Q: What does the study of adsorption in HSE06+D4 (starting from r²SCAN's structures) give for the (1 0 $\bar{1}$) surface of Hf$_{2}$ZrC$_{2}$ [C2/m, No. 12]?
A: The H adsorption energy (HSE06+D4) is -1.055 eV.